Simulation summary

- Ti<sub>4</sub>InSnC<sub>2</sub> in #187: r2SCAN meta-GGA unit cell volume (8 atoms) 119.6 Å³